DFT results

compound  space group  method  Im ε_inter at ħω = 0.5 eV  Im ε_inter at ħω = 0.75 eV  Im ε_inter at ħω = 1 eV  Im ε_inter at ħω = 1.25 eV  Im ε_inter at ħω = 1.5 eV  Im ε_inter at ħω = 2 eV
Ta3Ir4Zn  No. 123  r²SCAN  32  21  13  8.6  9.9  19